* Eu₂TeF₂ [I4/mmm]: HSE calculated direct gap E_g^dir 2.35 eV